Computed values

Task: estimate the r2SCAN+rVV10 result for BaSn5Te6 (C2/m).
Answer: effective mass of electrons 0.17 m0

Task: estimate the WC result for Al1 Cd1 Cs1 P2 (C2/m, #12).
Answer: effective mass of electrons 0.19 m0

Task: estimate the HSE06 hybrid DFT result for Ir1 Mg1 O4 (P2$_1$/c, #14).
Answer: effective mass of electrons 0.88 m0

Q: What does r2SCAN+U give for Cr2 Li1 O6 Ta1 (R3, #146)?
A: The effective mass of electrons is 3.20 m0.